Simulation summary

Task: estimate the r2SCAN+rVV10 result for CuHgInI6 in Cc, no. 9.
Answer: mass density 4.84 g/cm3 and cohesive energy of the solid 2.19 eV per atom

Q: What does DFT-PBE give for HfAl2Ge in I4/mmm, no. 139?
A: The net spin moment is 0.0 Bohr magnetons per atom.

Task: estimate the r2SCAN+rVV10 result for CaAl2Cl8 in C2/c.
Answer: net spin moment 0.0 Bohr magnetons per atom

Task: estimate the DFT-r2SCAN result for KPd4P in P4/mmm.
Answer: mass density 6.56 g/cm3, cohesive energy of the solid 3.70 eV per atom and N(E_F) 0.23 per eV per atom

Task: estimate the self-consistent phonons (a learned potential corrected by r2SCAN, on DFT's structure as the potential relaxed it when warm) result for Li2BaAs2 in I4/mmm, no. 139 (temperature: 600).
Answer: lowest static phonon frequency in the supercell at 600 K (SCPH, r2SCAN-corrected potential) 38 cm^-1, lowest cell-doubling ω_static (SCPH, 600 K, r2SCAN-corrected MLP) 56 cm^-1, static frequency of the lowest Γ-point optical phonon at 600 K from SCPH with an r2SCAN-corrected potential 75 cm^-1, lowest optical ω_static(Γ), if polar (SCPH, 600 K, r2SCAN-corrected MLP) 75 cm^-1, anharmonicity measure σ including zero-point motion at 600 K from SCPH with an r2SCAN-corrected potential 0.34 and vibrational free energy at 600 K from SCPH with an r2SCAN-corrected potential -144.7 meV/atom

Q: What does PET-OMAD-S (machine-learned potential) give for WC-type niobium nitride ((11-20) biaxial strain, ε = -1%)?
A: The lowest ω_opt(Γ) (< 0 if imaginary) is 511.2 cm^-1.

Q: What does DFT (LDA) give for sodium yttrium sulfide in R-3m, no. 166 (P = 2 GPa)?
A: The calculated lowest direct band-gap energy E_dir is 2.817 eV.

Task: estimate the r2SCAN+U+rVV10 result for kieserite-type MnSeO4·H2O.
Answer: enthalpy of formation -1.2 eV per atom

Q: What does DFT-r2SCAN give for Li3NiIr3Si in R-3m, no. 166?
A: The net spin moment is 0.0 Bohr magnetons per atom.

Task: estimate the r2SCAN fit to orders, mean field result for KLiMn2P2 in P4/nmm, no. 129 (transition: Néel).
Answer: Néel temperature in the mean-field approximation from a fit to the energies of magnetic configurations 1496 K

Q: What does PET-OMat-S+D3(BJ) (machine-learned potential) give for a sheet of BiTeI in P63mc (4 layers)?
A: The cleavage energy E_cl is 0.3 J/m2.

Experimentally, KLaO2 (R-3m) has a density of 4.68 g/cm³ (α-NaFeO2 type, powder, directly measured, not X-ray density).
Q: What does DFT-r2SCAN give for KLaO2 in R-3m, no. 166?
A: The mass density is 4.69 g/cm3, the E_hull (compound itself excluded from the hull) is -126 meV/atom and the cohesive energy of the solid is 5.48 eV per atom.